Computed values

compound & space group & case & functional & result \\
\hline
ScFeGa$_2$ & No. 63 & - & r2SCAN & ΔE$_f$ -0.40 eV per atom \\
Cu$_3$O$_2$(BO$_3$) & No. 14 & - & r2SCAN+U & density 5.19 g cm⁻³; E$_{hull}$ (compound itself excluded from the hull) 46 meV atom⁻¹ \\
CrGaF$_6$ & No. 148 & - & PBEsol & lowest q = 0 optical phonon frequency ν$_{opt}$ (minus sign if imaginary) 139.5 cm^-1 \\
BaSm2Se4 & Pnma & - & r2SCAN+rVV10 and r2SCAN & position of the strongest infrared absorption band 131 cm^-1; band strength A of the most intense IR absorption 483 km/mol; total infrared intensity 1892 km/mol; highest longitudinal-optic (LO) polar mode frequency 219 cm^-1 \\
Y5NiIr4 & P4/mmm & - & r2SCAN & C11 163 GPa; C12 104 GPa; C13 102 GPa; C33 189 GPa; C44 52.7 GPa; C66 48.7 GPa \\
HgRb₂GeO₄ & I4̄ & - & r2SCAN & electron density-of-states effective mass 0.43 mₑ; CB effective density of states at room temperature 7.1e+18 cm^-3; energy separation between the two lowest conduction bands 4.09 eV; hole effective mass m$_h$* 9.1 mₑ; m$_{dh}$* 18 mₑ; effective density of states for holes at room temperature 1.9e+21 cm^-3 \\
TiNb$_2$Ge$_2$ & No. 127 & - & r2SCAN & 400–700 nm absorption cross section per volume of a sphere in water in the small-particle limit 13 μm²/μm³; 700–1350 nm absorption cross section per volume of a sphere in water in the small-particle limit 4.4 μm²/μm³ \\
LiBaMg$_2$AlSi$_3$O$_{10}$F$_2$ & No. 1 & - & r2SCAN & electron density-of-states effective mass 0.55 mₑ; CB effective density of states at room temperature 1e+19 cm^-3; energy separation between the two lowest conduction bands 1.05 eV; hole effective mass m$_h$* 20 mₑ; m$_{dh}$* 17 mₑ; effective density of states for holes at room temperature 1.8e+21 cm^-3 \\
Cu$_2$HgPbSe$_2$Te$_2$ & No. 5 & -3% strain applied along the [001] axis & PET-MAD-S 1.6 (machine-learned potential) & strain energy 1.872 meV atom⁻¹; stress along the uniaxial loading direction (positive for tension) -0.654 GPa \\
Ca$_5$Zn$_4$ & No. 14 & - & r2SCAN & bare plasma frequency ω$_{pl}$ 2.91 eV; rms band velocity at the Fermi level 3.22 ×10⁵ m/s; electrical resistivity times electron MFP 20.5 ×10⁻¹⁶ Ω m²; ħω_p,min 2.63 eV; maximum Drude plasma frequency 3.17 eV; ρλ along the most favorable axis 17.2 ×10⁻¹⁶ Ω m² \\
LiBaEuO$_3$ & No. 63 & - & r2SCAN & ΔE$_f$ -2.74 eV per atom \\
SrMg$_2$Al$_2$ & No. 139 & - & r2SCAN & ε″ (interband, 3 eV) 16; ε″ (interband, 5 eV) 2.3 \\
C$_{13}$H$_8$CuN$_7$S & No. 11 & - & r2SCAN with spin–orbit coupling & spin splitting of the valence band 0.00 meV; valence-band spin-splitting coefficient α 0.00 eV Å; conduction band spin-splitting energy 0.00 meV; linear spin-splitting coefficient of the conduction band 0.00 eV Å \\
Ag$_3$NbSe$_2$S$_2$ & No. 35 & F$_\text{S}$ defect, optimal growth conditions for forming the defect & r2SCAN+rVV10 with HSE06 band edges & formation energy at the VBM for charge state +1 1.18 eV; formation energy at the VBM for charge state 0 2.37 eV; formation energy at the VBM for charge state -1 3.95 eV \\
P2$_1$/c LaTaO$_4$(100) deposited on P6$_3$/m Si$_3$N$_4$(10$\bar{1}$0) & - & - & r2SCAN+rVV10 & W$_{sep}$ 2.35 J/m²; shortest interatomic distance across the interface 1.69 angstrom; interfacial dipole shift -2.93 eV \\
Tl2CaF8 & C2/m & - & r2SCAN & E above hull 31 meV atom⁻¹; cohesive energy E$_c$ 3.79 eV per atom; density 5.86 g cm⁻³; formation energy with SOC -2.561 eV per atom \\